compound	space group	method	remark	result
face-centered cubic Al (100)/NaCl-type NdN (100)	-	r²SCAN+rVV10	this method failed a lab check: work of separation	work of separation (WoS) 1.02 J m⁻²
BaEuInNbO₆	F4̄3m	r2SCAN	-	me* (DOS) 8.4 m0; effective density of states in the conduction band at 300 K 6.1e+20 cm^-3; ΔE to next CB (same spin) 0.00 eV; ΔE from CBM to opposite-spin CBM 0.02 eV; valence-band hole effective mass 28 m0; valence-band density-of-states effective mass 27 m0